First-principles data

formula, symmetry, functional, result
Mn3Sn, P63/mmc, SCAN, net magnetic moment μ 0.81 μB/atom
Ca5N6Sn2, C2/m, r²SCAN, number of 5s electrons per tin atom in filled states 1.0; occupied Sn 5s band center relative to the valence band maximum -7.96 eV; number of 5p electrons per tin atom in filled states 1.3; occupied Sn 5p band center relative to the valence band maximum -2.77 eV; number of 2p electrons per nitrogen atom in filled states 4.6; occupied N 2p band center relative to the valence band maximum -1.40 eV